First-principles data

Compound  Symmetry  Case  Theory  Remark  Result
SrYIr4  F-43m  on the lattice of CaYIr4  r2SCAN  doubtful  resistivity ρ at 300 K 141 micro-ohm cm
Pnnm RuAs2(010) on F-43m AlP(110)  -  -  r2SCAN+rVV10 with HSE06 band edges  -  E_v(RuAs2) - E_v(AlP) 0.13 eV; E_c(RuAs2) - E_c(AlP) -1.13 eV